First-principles data

| Compound | Method | Result |
|---|---|---|
| orthorhombic Cu$_3$Ge(001) on an orthorhombic ZrPtGe(101) substrate | r²SCAN+rVV10 | work of interfacial separation 2.74 J m-2; minimum interfacial distance 2.48 Å; contact potential difference 0.05 eV |
| cubic GeTe(110) on an orthorhombic ScAlN$_2$(110) [wurtzite (10-10)] substrate, fit 2 | r²SCAN+rVV10 | work of interfacial separation 1.21 J m-2; minimum interfacial distance 1.91 Å; dipole potential step across the interface 2.07 eV |
| tetragonal BPO$_4$(100) on a tetragonal BAsO$_4$(100) substrate | r²SCAN+rVV10 | work of interfacial separation 1.72 J m-2; minimum interfacial distance 1.46 Å; dipole potential step across the interface 0.490 eV |
| monoclinic Ta$_2$Te$_3$(20$\bar{1}$) on a hexagonal Cr$_2$AlC(10$\bar{1}$0) substrate | r²SCAN+rVV10 | work of interfacial separation 0.52 J m-2; minimum interfacial distance 2.60 Å; contact potential difference 0.32 eV |
| C-terminated tungsten carbide-structured WC(0001) covered by Ca(111) | r²SCAN+rVV10 | work of separation (WoS) 3.92 J m-2; W$_{adh}$ (upper limit 2 × metal surface energy) 1.12 J m-2; contact angle (CA) 0 degrees; equilibrium interfacial distance d$_0$ 1.63 Å |
| cubic CuBr(111)A on a rhombohedral Al$_2$O$_3$(0001) substrate | r²SCAN+rVV10 | work of interfacial separation 0.625 J m-2; minimum interfacial distance 2.07 Å; dipole potential step across the interface 0.228 eV |
| hexagonal YCuO$_2$(11$\bar{2}$0) on a tetragonal PrOI(001) substrate | r²SCAN+rVV10 | work of interfacial separation 0.31 J m-2; minimum interfacial distance 3.32 Å; dipole potential step across the interface 0.21 eV |
| Mg-terminated aluminium diboride-structured MgB$_2$(0001) covered by In(101) | r²SCAN+rVV10 | work of separation (WoS) 1.63 J m-2; W$_{adh}$ (upper limit 2 × metal surface energy) 1.03 J m-2; contact angle (CA) 0 degrees; equilibrium interfacial distance d$_0$ 2.64 Å |